Calculations on PbCdF$_{4}$ [P4/mmm] with PBEsol (remark: doubtful: the cell and its end members may not have kept one structure) yield a ΔH$_{mix}$ relative to PbF$_{2}$ (Fm-3m) and CdF$_{2}$ (Fm-3m) of 14.81 meV/atom.